* MgIn2HfO6 in R3, rhombohedral: r2SCAN occupation n_5s per In atom 0.5, barycentre of the filled part of the In 5s band referenced to the valence band edge E_v -4.54 eV, occupation n_5p per In atom 0.7, barycentre of the filled part of the In 5p band referenced to the valence band edge E_v -2.81 eV, occupation n_5d per Hf atom 1.7, barycentre of the filled part of the Hf 5d band referenced to the valence band edge E_v -2.93 eV
* Zr5GaSb2 in I4/mcm, tetragonal: r2SCAN occupation n_5s per Sb atom 1.4, centroid of the occupied Sb 5s PDOS (E_F = 0) -10.25 eV, occupation n_5p per Sb atom 3.6, centroid of the occupied Sb 5p PDOS (E_F = 0) -3.65 eV
* CaIrAl2 in Pnma, orthorhombic: r2SCAN occupation n_5d per Ir atom 8.3, centroid of the occupied Ir 5d PDOS (E_F = 0) -3.13 eV, occupation n_3p per Al atom 2.4, centroid of the occupied Al 3p PDOS (E_F = 0) -3.26 eV
* PdNb4Se8 in P63/mmc, hexagonal: r2SCAN occupation n_4d per Pd atom 9.0, centroid of the occupied Pd 4d PDOS (E_F = 0) -3.14 eV, occupation n_4d per Nb atom 4.2, centroid of the occupied Nb 4d PDOS (E_F = 0) -2.76 eV, occupation n_4p per Se atom 4.3, centroid of the occupied Se 4p PDOS (E_F = 0) -3.50 eV